With GGA-PBEsol, we obtain for ScTaC2 (space group R-3m, #166) a conventional cell volume (hexagonal axes) of 137.2 Å³ and a number of formula units Z of 3.
Calculations on BaSi (space group Pnma, #62) with r²SCAN yield a cell volume V (Z = 4) of 250.2 Å³.